Calculated properties

Calculations on CuCdGaS3 [#8] with DFT (r2SCAN) yield a volume of the unit cell of 247.8 Å³ and a number of formula units Z of 2. With SevenNet-l3i5 (machine-learned potential), we obtain for InAsO4 [I41/a] a cell volume of 273.2 Å³ and a number of formula units Z of 4.